1. Zn4PtO5 [P42/mmc, #131]: r²SCAN conventional cell volume 240.8 Å³, number of formula units Z 2